When hexagonal rubidium niobium bromide RbNbBr3 [P6_3/mmc] is calculated with r²SCAN+rVV10, the unit cell volume (Z = 2) is 298.8 Å³.
When monoclinic copper cadmium indium bromide CuCd8In15Br32 [Cm] is calculated with HSEsol, the unit cell volume (112 atoms) is 3604 Å³.
When tetragonal Ca-Mg-Pt compound CaMg2Pt2 [I4/mmm] is calculated with r2SCAN meta-GGA, the unit cell volume is 204.3 Å³ and the number of atoms in the cell is 10.
We ran DFT (PBEsol) on Ge2SeTe [Cm] and found that its unit cell volume is 191.8 Å³, its number of formula units Z is 2 and its volume per atom is 23.98 Å³.
We ran optPBE-vdW on tetragonal Ni-Au-Cu compound Ni2AuCu3 [P4/mmm] and found that its unit cell volume (6 atoms) is 76.58 Å³.
When rhombohedral Bi2Te3 [R-3m] is calculated with r2SCAN meta-GGA, the unit cell volume (hexagonal axes, 15 atoms) is 506.3 Å³.
We ran DFT (PBEsol) on In4Cl3Br [P4/mmm] and found that its unit cell volume (8 atoms) is 213.4 Å³.
We ran r²SCAN+rVV10 on beta-ZrNI and found that its unit cell volume (hexagonal axes, Z = 6) is 379.1 Å³ and its volume per atom is 21.06 Å³.
When cubic perovskite BaPbO3 is calculated with DFT (PBEsol), the unit cell volume is 80.65 Å³ and the number of formula units Z is 1.
We ran DFT (PBE) on NaCl-type LaTe and found that its unit cell volume is 273.1 Å³, its number of atoms in the cell is 8 and its volume per atom is 34.13 Å³.
We ran rev-vdW-DF2 on tetragonal Hf2Si2SeS [P4mm] and found that its unit cell volume is 103.9 Å³, its number of atoms in the cell is 6 and its volume per atom is 17.31 Å³.
We ran r²SCAN+D4 on TbGeSe3 [R-3] and found that its unit cell volume (hexagonal axes) is 833.7 Å³ and its number of formula units Z is 6.
We ran r²SCAN+D3(BJ) on rhombohedral manganese bismuth telluride MnBi2Te4 [R-3m] and found that its unit cell volume (hexagonal axes, Z = 3) is 668.7 Å³.
When orthorhombic potassium platinum arsenide K2PtAs2 [Cmcm] is calculated with r²SCAN+rVV10, the unit cell volume is 532.6 Å³, the number of atoms in the cell is 20 and the volume per atom is 26.63 Å³.
We ran HSE06 hybrid DFT on tetragonal Co-Nb-V compound Co4NbV3 [I4/mmm] and found that its unit cell volume (Z = 2) is 189.8 Å³.
We ran r2SCAN meta-GGA on monoclinic ScAlB2N4 [Pm] and found that its unit cell volume is 70.83 Å³ and its number of formula units Z is 1.